Computed values

## lithium magnesium silicide Li2MgSi (P-43m, No. 215), hole-type charge carriers
HSE06 + spin-orbit coupling results
Seebeck coefficient α for a doping density of 1e+18/cm³ at 300 K: 574 μV K⁻¹
Seebeck coefficient α for a doping density of 1e+19/cm³ at 300 K: 376 μV K⁻¹
Seebeck coefficient α for a doping density of 1e+20/cm³ at 300 K: 187 μV K⁻¹
Seebeck coefficient α for a doping density of 1e+21/cm³ at 300 K: 46 μV K⁻¹